Calculated properties

Q: What does r2SCAN shifted to the HSE06 gap give for LiVO2F2 [P21/m]?
A: The RI (long-wavelength limit) is 1.97, the clamped-ion dielectric permittivity ε(∞) is 3.89, the n(589 nm) is 2.05, the zero-frequency electronic birefringence Δn(0) is 0.454, the birefringence at a wavelength of 589 nm is 0.558 and the Abbe value is 16.

Q: What does GAM give for neutral interstitial carbon in MoCo2Al [P4/mmm] (relative to the pure elements, supercell of 32 atoms) (remark: doubtful: it includes the strain energy of another functional's geometry)?
A: The formation energy E_f is 1.47 eV.